Simulation summary

monoclinic Mn3FeNb8O24 in P2
functional: r2SCAN+U
linear pressure coefficient of E_g: -34.2 meV/GPa
calculated band gap volume deformation potential: 5.09 eV
calculated a_V (lowest direct gap): 5.20 eV
relative change in magnetic moment per unit volumetric strain, (dM/M)/(dV/V): 0.10
hydrostatic bulk modulus: 149 GPa

gamma-ZrH
functional: r²SCAN
net magnetic moment μ: 0.00 μB per atom

tetragonal Ba2Ca2P2Se in I4/mmm
functional: r2SCAN with spin–orbit coupling
remark: The undoped crystal's own electrons and holes change the coefficient by 10 μV/K or more up to 10¹⁸ per cm³ at 600 K and up to 10¹⁹ at 900 K, and the second set's often at heavier doping and lower temperature too. Those values, of which some even have their sign reversed, hang on the gap, and on giving electrons and holes the same relaxation time. r2SCAN usually makes a gap too narrow. HSE06 gives these bands a gap of 1.00 eV
thermopower S (undoped, T = 600 K): -182 μV/K
thermopower S (undoped, T = 900 K): -167 μV/K

orthorhombic Cs2NbAtBr5 in Fmm2
functional: r2SCAN+rVV10 shifted to the HSE06 gap
calculated blueshift of the absorption onset from the bandgap: 0.26 eV
E_onset (direct absorption, α = 10/μm): 2.73 eV
coefficient of direct absorption for 589 nm light: 0.17 per μm
ideal solar cell efficiency η (thickness L = 0.5 μm, direct absorption): 13.0 %

hexagonal LaBiIn2O6 in P-6m2
functional: r²SCAN
V/N: 15.5 Å³/atom

LiNiMnO4 in Imma
functional: r2SCAN+U
effective hole mass m_h* along the direction of smallest mass: 1.34 m_0
effective hole mass m_h* along the direction of largest mass: 2.99 m_0
hole DOS mass: 2.00 m_0
energy separation to the next band at the valence band maximum: 0.01 eV
minimum splitting between the top two valence bands near the VBM: 0.01 eV
magnitude of the exchange splitting of the valence band edge: 1.28 eV

cubic Fr2TlLuF6 in Fm-3m
functional: HSE06
calculated E_g^dir: 6.32 eV
calculated E_g^SOC: 5.74 eV
calculated SOC-corrected minimum direct gap: 5.96 eV

K2Zr(IO3)6 in R-3, electrons
functional: r2SCAN with spin–orbit coupling
thermopower S with 1e+18 carriers/cm³ at 900 K: -765 μV/K
thermopower S with 1e+19 carriers/cm³ at 900 K: -566 μV/K
thermopower S with 1e+20 carriers/cm³ at 900 K: -368 μV/K
thermopower S with 1e+21 carriers/cm³ at 900 K: -169 μV/K